Calculations on Cd$_{3}$Mg$_{2}$STe$_{4}$ (Imm2) with r2SCAN meta-GGA yield a unit cell volume of 644.4 Å³, a number of atoms in the cell of 20 and a volume per atom of 32.22 Å³.
With TM, we obtain for InTiY$_{2}$N (P4/mmm) a unit cell volume (5 atoms) of 98.39 Å³.
With DFT (PBE), we obtain for Na (Pm-3n) (remark: doubtful) a unit cell volume of 299.5 Å³ and a number of atoms in the cell of 8.
Calculations on W$_{3}$CsCl$_{9}$ (P-3) with DFT (PBEsol) yield a unit cell volume of 680.4 Å³, a number of formula units Z of 2 and a volume per atom of 26.17 Å³.
Calculations on TaSb$_{2}$VO$_{10}$ (Amm2) with DFT (PBEsol) yield a unit cell volume (Z = 2) of 445.3 Å³.
Calculations on ZnFeZr (Imma) with r2SCAN meta-GGA yield a unit cell volume (12 atoms) of 189.8 Å³ and a volume per atom of 15.82 Å³.
Calculations on CuPS (Pnma) with PET-MAD-S 1.6 (machine-learned potential) yield a unit cell volume (12 atoms) of 207.3 Å³ and a volume per atom of 17.27 Å³.
With DFT (PBEsol), we obtain for Zr$_{2}$SC MAX phase a unit cell volume (8 atoms) of 119.8 Å³.
Calculations on Ga$_{4}$PtPd (P4/mmm) with r2SCAN meta-GGA yield a unit cell volume (6 atoms) of 104.0 Å³.
Calculations on GeSiC (Imm2) with GFN1-xTB (tight binding) yield a unit cell volume of 184.7 Å³, a number of atoms in the cell of 12 and a volume per atom of 15.39 Å³.
Calculations on Mg2NiSO3 (Amm2) with DFT-LDA yield a unit cell volume (Z = 2) of 150.4 Å³.
Calculations on Cd$_{5}$Rb$_{2}$As$_{4}$ (Cmcm) with r²SCAN+rVV10 yield a unit cell volume (44 atoms) of 1174 Å³ and a volume per atom of 26.68 Å³.
With DFT (PBEsol), we obtain for CuAuCs$_{2}$Se$_{2}$ (C2/m) a unit cell volume (12 atoms) of 442.1 Å³.
Calculations on KAsSe$_{2}$ (Cc) with r²SCANh yield a unit cell volume (Z = 8) of 1025 Å³ and a volume per atom of 32.02 Å³.
With MACE-MPA-0 (machine-learned potential), we obtain for pyrite-type PbO$_{2}$ a unit cell volume of 163.0 Å³ and a number of atoms in the cell of 12.
With r2SCAN meta-GGA, we obtain for SnSiGe2C4 (I212121) a unit cell volume of 397.0 Å³ and a number of formula units Z of 4.
With r2SCAN meta-GGA, we obtain for Li2MgGeTe4 (I-4) a unit cell volume of 504.5 Å³ and a number of atoms in the cell of 16.
Calculations on BiBaSe$_{2}$Br (I4mm) with DFT (PBEsol) yield a unit cell volume (10 atoms) of 345.5 Å³.
Calculations on Ir$_{2}$NiW (Cmcm) with r2SCAN meta-GGA yield a unit cell volume of 218.6 Å³ and a number of formula units Z of 4.
Calculations on MoNb (Pm-3m) with PBE+D2 yield a unit cell volume (Z = 1) of 33.63 Å³.
Calculations on Si$_{5}$GeSn$_{4}$ (R3m) with r2SCAN meta-GGA yield a unit cell volume (hexagonal axes) of 780.0 Å³ and a number of formula units Z of 3.
With PET-OMAD-S (machine-learned potential), we obtain for rutile HfO$_{2}$ a unit cell volume of 74.25 Å³ and a number of atoms in the cell of 6.
With optB86b-vdW, we obtain for SnC (P6$_{3}$/mmc) a unit cell volume (4 atoms) of 90.75 Å³ and a volume per atom of 22.69 Å³.
With r2SCAN meta-GGA, we obtain for Zn$_{3}$Pd (I4/mmm) a unit cell volume (Z = 2) of 111.0 Å³.